* orthorhombic CdCs₂Ge₃Se₈ [P2₁2₁2₁], on the r2SCAN+rVV10 structure: mBJ calculated VBM–CBM gap 2.28 eV; vs expt.: band gap = 2.49 eV (orthorhombic)
* orthorhombic SnHgAg₂S₄ [Pmn2₁]: r2SCAN with spin–orbit coupling (remark: The undoped crystal's own electrons and holes change the coefficient by 10 μV/K or more up to 10¹⁹ per cm³ at 600 K and up to 10¹⁹ at 900 K, and the second set's often at heavier doping and lower temperature too. Those values, of which some even have their sign reversed, hang on the gap, and on giving electrons and holes the same relaxation time. r2SCAN usually makes a gap too narrow. HSE06 gives these bands a gap of 1.04 eV) ratio of c-axis electrical conductivity to relaxation time at 300 K without doping 0.00089 ×10¹⁸ per Ω m s, ratio of c-axis electrical conductivity to relaxation time at 600 K without doping 0.098 ×10¹⁸ per Ω m s, ratio of c-axis electrical conductivity to relaxation time at 900 K without doping 0.59 ×10¹⁸ per Ω m s
* tetragonal Sr₂BaF₆ [I4/mmm], at 300 K: DFT (r2SCAN) frequency at 50% cumulative lattice thermal conductivity for 100 nm grains 78 1/cm, frequency at 90% cumulative lattice thermal conductivity for 100 nm grains 218 1/cm
* orthorhombic Al₁₁Nb₄Ti₉ [Cmmm]: DFT (r2SCAN) ΔEf -0.36 eV per atom
* tetragonal PdPbF₄ [I4/mcm]: DFT (r2SCAN) E_hull 0.0 meV per atom, cohesive energy Ec 3.73 eV per atom, mass per unit volume 6.90 g/cc, SOC-corrected formation energy -1.932 eV per atom; vs expt.: density = 6.92 g/cm³ (KBrF4 type, X-ray)
* orthorhombic Ge₂SnSSe₂ [Imm2]: DFT-PBEsol (remark: doubtful: it relaxed to a cell whose proportions differ from the given one's by over 8%) ΔEf -0.30 eV per atom
* rhombohedral TiGa₂MgO₆ [R3]: DFT (r2SCAN) E_hull 55 meV per atom, cohesive energy Ec 5.53 eV per atom, mass per unit volume 5.15 g/cc
* trigonal Ga₂Mg₂Te₂S₃ [P3̄m1], at 300 K: r2SCAN+rVV10 frequency at 50% cumulative lattice thermal conductivity for 100 nm grains 65 1/cm, frequency at 90% cumulative lattice thermal conductivity for 100 nm grains 129 1/cm
* Pd9Al2Cd [P-3m1]: DFT (LDA) average DOS within approximately ±0.4 eV of the Fermi level 0.788 states/eV per atom
* rhombohedral Ti₃Y₄GeO₁₄ [R3̄m], point defect Ti_Ge: r2SCAN with HSE06 band edges (remark: further charges may be stable) (3+/0) CTL above the VBM 0.77 eV, (3+/0) CTL below the CBM 3.72 eV
* monoclinic Ti₄BiGd₃O₁₄ [P2₁]: r2SCAN+U (remark: the magnetic order is undecided) maximum local magnetic moment 6.86 Bohr magnetons, saturation magnetisation μ_0M_s 0.00 T, magnetic energy difference ΔE = E_other − EFM (lowest-energy other order) -1 meV per magnetic atom
* YAP (AlYO₃): DFT (r2SCAN) absolute ratio of negative- to positive-Grüneisen mode contributions to thermal expansion at 300 K, calculated with r²SCAN 0.00 %, mean linear thermal expansion coefficient at 300 K within the full quasi-harmonic approximation (r2SCAN) 7.1 ppm/K, absolute deviation from 5 × 10⁻⁶/K of the average CLTE between 300 and 1000 K, calculated with r²SCAN 3.68 ppm/K; vs expt.: linear thermal expansion coefficient = 9 10⁻⁶/K (perovskite, single crystal)
* tetragonal PdCuCaF₆ [P4₂nm]: r2SCAN shifted to the HSE06 gap long-wavelength limit of the optical refractive index n∞ 1.61, high-frequency dielectric constant 2.59, index of refraction at 589 nm 1.65, birefringence Δn at long wavelengths 0.017, birefringence (λ = 589 nm) 0.015, Abbe value 21
* calcite CaCO₃: DFT-PBE ΔEf -2.27 eV per atom; vs expt.: formation enthalpy = -1207 kJ/mol (trigonal)
* monoclinic ZnGaInO₄ [P2/m], Sn_Ga-Fᵢ, an ordered alloy: hybrid DFT (HSE06) total magnetic moment in charge state +1 1 Bohr magnetons, total magnetic moment in charge state 0 0 Bohr magnetons
* Li2CuNbS4 [Pmn21]: r2SCAN shifted to the HSE06 gap long-wavelength limit of the optical refractive index n∞ 2.57, high-frequency dielectric constant 6.61, index of refraction at 589 nm 3.02, birefringence Δn at long wavelengths 0.271, birefringence (λ = 589 nm) 0.538, absorption threshold for vertical transitions at α = 1 μm⁻¹ 2.46 eV